Simulation summary

Q: What does r²SCAN give for Ti9GaAl2 (space group P4/mmm, #123)?
A: The quadrupole coupling size (Al) is 0.500 MHz and the highest NQR line (Al) is 0.150 MHz.

Task: estimate the r2SCAN+U result for manganese dioxide (MnO2) (space group Fd-3m, #227).
Answer: quadrupole coupling size (O) 2.37 MHz and highest NQR line (O) 0.710 MHz

Task: estimate the r2SCAN+U result for BaCu2(PO4)2 (space group P-1, #2).
Answer: quadrupole coupling size (Cu) 92.2 MHz, highest NQR line (Cu) 46.3 MHz, field gradient Vzz (P) -2.70 ×10²¹ V/m² and field gradient's asymmetry (P) 0.87

Task: estimate the r2SCAN+rVV10 result for HfI2Cl2 (space group P2/c, #13).
Answer: quadrupole coupling size (I) 304 MHz, highest NQR line (I) 87.2 MHz, field gradient Vzz (Cl) -7.15 ×10²¹ V/m², field gradient's asymmetry (Cl) 0.66, quadrupole coupling size (Cl) 14.1 MHz and highest NQR line (Cl) 7.55 MHz

Q: What does r²SCAN give for NaTaN2 (space group R-3m)?
A: The quadrupole coupling size (Ta) is 557 MHz, the highest NQR line (Ta) is 119 MHz, the field gradient Vzz (N) is 0.52 ×10²¹ V/m², the field gradient's asymmetry (N) is 0.00, the quadrupole coupling size (N) is 0.258 MHz and the highest NQR line (N) is 0.193 MHz.

Task: estimate the r²SCAN result for Zr2ZnGe (space group P21/m, #11).
Answer: quadrupole coupling size (Ge) 8.97 MHz and highest NQR line (Ge) 1.42 MHz

Task: estimate the r2SCAN+U result for CaCuO2 (space group Cmcm, #63).
Answer: quadrupole coupling size (Cu) 14.0 MHz and highest NQR line (Cu) 7.43 MHz

Q: What does r2SCAN+rVV10 give for LaGeBi (space group Cmcm, #63)?
A: The quadrupole coupling size (Ge) is 49.6 MHz, the highest NQR line (Ge) is 8.25 MHz, the field gradient Vzz (Bi) is -84.2 ×10²¹ V/m², the field gradient's asymmetry (Bi) is 0.16, the quadrupole coupling size (Bi) is 859 MHz and the highest NQR line (Bi) is 143 MHz.

Task: estimate the r²SCAN result for Hf3IrAl3Si2 (space group P-62m, #189).
Answer: quadrupole coupling size (Al) 7.40 MHz, highest NQR line (Al) 2.06 MHz, field gradient Vzz (Si) -2.07 ×10²¹ V/m² and field gradient's asymmetry (Si) 0.00

Q: What does r²SCAN give for TaNb2Ru (space group P4/mmm, #123)?
A: The quadrupole coupling size (Nb) is 2.78 MHz, the highest NQR line (Nb) is 0.464 MHz, the field gradient Vzz (Ru) is -6.22 ×10²¹ V/m², the field gradient's asymmetry (Ru) is 0.00, the quadrupole coupling size (Ru) is 69.2 MHz and the highest NQR line (Ru) is 20.8 MHz.

Q: What does r2SCAN+rVV10 give for CrHfTe4 (space group P2/m, #10)?
A: The quadrupole coupling size (Hf) is 718 MHz and the highest NQR line (Hf) is 150 MHz.

Task: estimate the r²SCAN result for CoNi2Pt6 (space group Fmmm, #69).
Answer: quadrupole coupling size (Ni) 13.9 MHz and highest NQR line (Ni) 6.95 MHz

Q: What does r2SCAN+rVV10 give for Rb2AgInAs2 (space group Ibam, #72)?
A: The quadrupole coupling size (As) is 50.0 MHz and the highest NQR line (As) is 25.0 MHz.

Task: estimate the r2SCAN+rVV10 result for Ba2MnGaSe5 (space group Cmc21, #36).
Answer: quadrupole coupling size (Ga) 18.0 MHz and highest NQR line (Ga) 8.99 MHz

Task: estimate the r2SCAN+rVV10 result for RbNaAgSb (space group P21/m, #11).
Answer: quadrupole coupling size (Na) 1.29 MHz, highest NQR line (Na) 0.648 MHz, field gradient Vzz (Ag) -18.9 ×10²¹ V/m², field gradient's asymmetry (Ag) 0.37, field gradient Vzz (Sb) 7.92 ×10²¹ V/m² and field gradient's asymmetry (Sb) 0.96

Task: estimate the r2SCAN+U+rVV10 result for CuMnBr5 (space group C2/c, #15).
Answer: quadrupole coupling size (Mn) 11.3 MHz and highest NQR line (Mn) 3.08 MHz

Q: What does r²SCAN give for K2BaPbF6 (space group P21/c, #14)?
A: The quadrupole coupling size (Ba) is 34.2 MHz, the highest NQR line (Ba) is 17.1 MHz, the field gradient Vzz (Pb) is 6.56 ×10²¹ V/m² and the field gradient's asymmetry (Pb) is 0.18.

Task: estimate the r²SCAN result for Mg14ZrAl (space group P-6m2, #187).
Answer: quadrupole coupling size (Al) 1.73 MHz and highest NQR line (Al) 0.519 MHz

Q: What does r²SCAN give for CsZn4P3 (space group P4/mmm, #123)?
A: The quadrupole coupling size (Zn) is 16.8 MHz and the highest NQR line (Zn) is 4.82 MHz.

Task: estimate the r²SCAN result for CaCuZnAl (space group R3m).
Answer: quadrupole coupling size (Cu) 21.2 MHz, highest NQR line (Cu) 10.6 MHz, field gradient Vzz (Zn) 6.50 ×10²¹ V/m², field gradient's asymmetry (Zn) 0.00, quadrupole coupling size (Zn) 19.2 MHz and highest NQR line (Zn) 5.75 MHz

Task: estimate the r²SCAN result for manganese thiogallate (MnGa2S4) (space group I-42m, #121).
Answer: quadrupole coupling size (Ga) 1.94 MHz, highest NQR line (Ga) 0.973 MHz, field gradient Vzz (S) -10.8 ×10²¹ V/m², field gradient's asymmetry (S) 0.61, quadrupole coupling size (S) 18.2 MHz and highest NQR line (S) 9.65 MHz

Task: estimate the r2SCAN+U+rVV10 result for KNaWBr6 (space group P-31c, #163).
Answer: quadrupole coupling size (Na) 0.628 MHz, highest NQR line (Na) 0.314 MHz, field gradient Vzz (W) 29.3 ×10²¹ V/m², field gradient's asymmetry (W) 0.00, field gradient Vzz (Br) 28.7 ×10²¹ V/m² and field gradient's asymmetry (Br) 0.23

Task: estimate the r²SCAN result for CuTaTe2 (space group P21/m, #11).
Answer: quadrupole coupling size (Ta) 445 MHz and highest NQR line (Ta) 89.1 MHz

Q: What does r²SCAN give for EuReH9 (space group Cmcm, #63)?
A: The quadrupole coupling size (Re) is 100 MHz and the highest NQR line (Re) is 29.3 MHz.

Q: What does r²SCAN give for NaScCr2O8·2H2O (space group C2/c, #15)?
A: The quadrupole coupling size (Sc) is 2.82 MHz, the highest NQR line (Sc) is 0.585 MHz, the field gradient Vzz (Cr) is 0.94 ×10²¹ V/m², the field gradient's asymmetry (Cr) is 0.88, the quadrupole coupling size (Cr) is 3.39 MHz and the highest NQR line (Cr) is 1.90 MHz.

Q: What does r²SCAN give for Ca2Au2Al (space group C2/c, #15)?
A: The quadrupole coupling size (Al) is 3.86 MHz and the highest NQR line (Al) is 1.10 MHz.

Q: What does r²SCAN give for In2Ga (space group C2/m, #12)?
A: The quadrupole coupling size (Ga) is 8.67 MHz and the highest NQR line (Ga) is 4.35 MHz.

Task: estimate the r²SCAN result for MgIr2Zn (space group C2/m).
Answer: quadrupole coupling size (Zn) 22.8 MHz and highest NQR line (Zn) 6.82 MHz

Q: What does r2SCAN+U+rVV10 give for Mg3CoBr8 (space group R-3m, #166)?
A: The quadrupole coupling size (Co) is 82.3 MHz and the highest NQR line (Co) is 17.6 MHz.

Task: estimate the r²SCAN result for CaMg2Si2 (space group I4/mmm).
Answer: quadrupole coupling size (Mg) 1.90 MHz, highest NQR line (Mg) 0.571 MHz, field gradient Vzz (Si) 2.31 ×10²¹ V/m² and field gradient's asymmetry (Si) 0.00

Task: estimate the r²SCAN result for ScZrSn2 (space group P2/c, #13).
Answer: quadrupole coupling size (Zr) 5.28 MHz and highest NQR line (Zr) 1.50 MHz

Task: estimate the r²SCAN result for Cu2ZnAlSe4 (space group I-42m, #121).
Answer: quadrupole coupling size (Zn) 1.46 MHz, highest NQR line (Zn) 0.437 MHz, field gradient Vzz (Al) -0.13 ×10²¹ V/m², field gradient's asymmetry (Al) 0.00, quadrupole coupling size (Al) 0.478 MHz and highest NQR line (Al) 0.143 MHz